compound; space group; functional; result
Na₅NiO₃Se; Pmc2₁; r2SCAN; "calculated density 3.00 g/cc; decomposition energy ΔE_d (compound minus competing phases) 72 meV/atom; cohesive energy E_c 3.41 eV per atom"
Mg2MnOF4; Pnnm; r2SCAN+U; "calculated density 3.63 g/cc; decomposition energy ΔE_d (compound minus competing phases) 63 meV/atom"
LuHCl2; P63/mmc; rev-vdW-DF2; "calculated density 5.55 g/cc; decomposition energy ΔE_d (compound minus competing phases) -48 meV/atom"
LiAgCrF₆; C2; r2SCAN+U; "calculated density 4.37 g/cc; density of states at the Fermi level 0.065 per eV per atom"
TlInF₆; R3̄; r2SCAN+rVV10; "calculated density 6.23 g/cc; decomposition energy ΔE_d (compound minus competing phases) 40 meV/atom; cohesive energy E_c 3.70 eV per atom"
Ca₂Cd₂N; P3̄m1; PBE; "calculated density 4.54 g/cc; decomposition energy ΔE_d (compound minus competing phases) 4 meV/atom; cohesive energy E_c 2.62 eV per atom; density of states at the Fermi level 0.35 per eV per atom"
PbFeBr₄; C2/m; r2SCAN+rVV10; "calculated density 5.34 g/cc; decomposition energy ΔE_d (compound minus competing phases) 55 meV/atom; cohesive energy E_c 3.15 eV per atom"
K2P4S11; C2; r2SCAN+rVV10; "calculated density 2.23 g/cc; decomposition energy ΔE_d (compound minus competing phases) 3 meV/atom; cohesive energy E_c 3.47 eV per atom"
Ca₂Ni₃Ge₂Si₂; Cmcm; r2SCAN; "calculated density 5.13 g/cc; decomposition energy ΔE_d (compound minus competing phases) 43 meV/atom; cohesive energy E_c 4.49 eV per atom; density of states at the Fermi level 0.47 per eV per atom"
LaCoSb₂; P4/nmm; r2SCAN+rVV10; calculated density 7.53 g/cc
MgIn₂; I4/mmm; r2SCAN; "calculated density 5.88 g/cc; cohesive energy E_c 2.24 eV per atom; density of states at the Fermi level 0.39 per eV per atom"
RbAgGe₂S₅; P222₁; r2SCAN; "calculated density 3.78 g/cc; decomposition energy ΔE_d (compound minus competing phases) 40 meV/atom; cohesive energy E_c 3.49 eV per atom"